Computed values

compound, symmetry, theory, result
Bi2Sr2O7, Imma, r²SCAN, hole mass (along c) 1.4 m_e; hole mass (along b) 2.5 m_e; hole mass (along a) 15 m_e
GaPt2, P6_3/mmc, r²SCAN, calculated band gap 0.00 eV